Calculated properties

With PET-OMat-S (machine-learned potential), we obtain for HfCo6Ge3Si3 (space group P-6m2) a unit cell volume (13 atoms) of 163.2 Å³.